compound & symmetry & method & result \\
\hline
CsRh2P2 & I4/mmm & DFT-r2SCAN & unit cell volume (Z = 2) 223.3 Å³ \\
Ga$_{4}$MgCa & P6/mmm, no. 191 & DFT-PBEsol & unit cell volume (Z = 1) 116.4 Å³ \\
FeSc$_{5}$HfSb$_{2}$ & Amm2, no. 38 & DFT-PBE & unit cell volume (Z = 2) 390.6 Å³; volume per atom 21.70 Å³ \\
Ta & P6/mmm & DFT-r2SCAN & unit cell volume 130.6 Å³; number of atoms in the cell 7 \\
RuSc$_{4}$Cl$_{6}$ & Pbam, no. 55 & r²SCAN+rVV10 & unit cell volume (Z = 2) 549.6 Å³ \\
CuScO$_{3}$ & R$\bar{3}$c, no. 167 & PBEsol+U & unit cell volume (hexagonal axes, Z = 6) 294.9 Å³ \\
Pa$_{2}$RbCs$_{2}$O$_{7}$ & I4/mmm, no. 139 & DFT-r2SCAN & unit cell volume (Z = 2) 465.1 Å³ \\
MoW$_{3}$C$_{4}$ & Imm2, no. 44 & DFT-r2SCAN & unit cell volume 166.4 Å³; number of atoms in the cell 16 \\
In$_{3}$Hg$_{2}$Ag$_{3}$Se$_{8}$ & P$\bar{4}$, no. 81 & DFT (LDA) & unit cell volume 441.3 Å³; number of formula units Z 1 \\
Ru$_{3}$Ti & Pm$\bar{3}$m, no. 221 & DFT-r2SCAN & unit cell volume (Z = 1) 55.97 Å³; volume per atom 13.99 Å³ \\
Ti4CuNi & P4/mmm & r²SCAN+rVV10 & unit cell volume 88.22 Å³; number of formula units Z 1; volume per atom 14.70 Å³ \\
AlCoIrZr & F$\bar{4}$3m, no. 216 & HISS & unit cell volume 242.5 Å³; number of atoms in the cell 16 \\